Computed values

When the Sr-Au-In-Ga compound Sr2Au6InGa (space group C2/m) is calculated with r2SCAN, the Fermi-level DOS projected onto Sr 4d orbitals (per eV per Sr atom) is 0.40, the Fermi-level DOS projected onto Au 5d orbitals (per eV per Au atom) is 0.093, the Fermi-level DOS projected onto In 5s orbitals (per eV per In atom) is 0.059, the Fermi-level DOS projected onto In 5p orbitals (per eV per In atom) is 0.76, the Fermi-level DOS projected onto Ga 4s orbitals (per eV per Ga atom) is 0.063 and the Fermi-level DOS projected onto Ga 4p orbitals (per eV per Ga atom) is 0.67.